Simulation summary

Formula	Space group	Method	Result
Y3Mg3Ni2	#12	r²SCAN	resistivity–mean free path product along the worst axis 23.8 ×10⁻¹⁶ Ω m²
C12H28O4P2PtS4	#2	r2SCAN+rVV10	band-gap shift per unit pressure 138 meV/GPa; calculated V(dE_g/dV) -1.26 eV; calculated V(∂Eg^dir/∂V) -0.80 eV; bulk modulus B 9.1 GPa
Ti4IrAu	#123	r²SCAN	nearest-neighbour Ti–Ir distance 2.68 Å; first-neighbor distance r(Ti–Ti) 2.79 Å; nearest-neighbour Ti–Au distance 2.84 Å
Co2Si-type Ni2Ge	-	r²SCAN	electron-phonon resistivity at 300 K 22.4 μΩ·cm